DFT results

Calculations on anti-PbCl2-type Rb2S with r2SCAN+rVV10 yield a mean Bader basin volume V_Bader of Rb of 29.4 Å³ and a mean Bader basin volume V_Bader of S of 43.3 Å³.
Calculations on orthorhombic CaGeS2 (space group Pmc21) with r2SCAN yield a modulus of elasticity in shear of 29.8 GPa, an E of 73.6 GPa, a Poisson's ratio (μ) of 0.23, a theoretical density of 3.47 g/cc, a B of 44.6 GPa and an A^U of 1.3.
With r2SCAN+rVV10, we obtain for the Sr4As2O (001)/rhombohedral Ga2O3 (10-11) interface an interfacial work of separation of 1.66 J/m2, a minimum atom–atom distance between film and substrate of 2.37 Å and an interfacial dipole of -1.67 eV.
With r2SCAN, we obtain for the (001) surface plane of monoclinic Ga2MgO8V3 (space group C2/m) (Ga termination above 4 O, from the bulk band edges) a valence band maximum below the vacuum level of 4.29 eV.